First-principles data

Calculations on SiGa (I-4m2) with AM05 yield a volume of the unit cell of 65.93 Å³ and a number of atoms in the cell of 4. With r²SCAN+U, we obtain for monoclinic CaV4O8 (C2/m, No. 12) a volume of the unit cell (Z = 2) of 329.7 Å³.